Simulation summary

compound	theory	interface energy per unit area [J m-2]
Na on In2AsP(110)	r2SCAN meta-GGA	-0.89
NbAl3 on top of ZnO(000-1)	r2SCAN meta-GGA	-2.89